DFT results

amorphous Zn$_{0.9}$Mg$_{0.1}$O/GaN interface
functional: DFT-r2SCAN
remark: a learned potential made the glass
density of the insulating layer: 5.035 g/cm3
high-frequency dielectric constant of the insulator: 4.073

Pt$_4$CuGa in No. 12
functional: DFT-r2SCAN
V/N: 14.4 A^3/atom

zinc-blende CdSe, +1.6% biaxial strain parallel to (110)
functional: HSE12s
calculated minimum vertical band gap: 1.473 eV
hole effective mass m$_h$* harmonically averaged over directions: 0.295 m0
expt.: unstrained CdSe (P63mc): hole mass = 0.6 m_e (density-of-states); unstrained CdSe (sphalerite, F-43m): band gap = 1.7 eV (300 K, direct)

NaCo(SO4)F·2H2O in No. 11
functional: DFT-HSE06
calculated band gap: 5.10 eV

V$_5$MoCr$_4$ in No. 123
functional: DFT-r2SCAN
B$_0$: 145 GPa

SrAu$_2$Zn in No. 166
functional: DFT-r2SCAN
V$_{zz}$ at the Sr nucleus: -4.23 ×10²¹ V/m²
asymmetry parameter of the electric field gradient at Sr: 0.00
Sr quadrupolar coupling constant C$_Q$ (absolute value): 31.2 MHz
highest Sr NQR frequency: 5.20 MHz
V$_{zz}$ at the Zn nucleus: 6.80 ×10²¹ V/m²
asymmetry parameter of the electric field gradient at Zn: 0.00

Rb2KTiCl6 in Immm
functional: r2SCAN+U+rVV10
average spin moment m$_s$ per Ti site including the moments it induces: 1 μ_B

PdPt$_2$Cu in No. 123
functional: DFT-r2SCAN
electronic DOS at the Fermi energy: 1.39 per eV per atom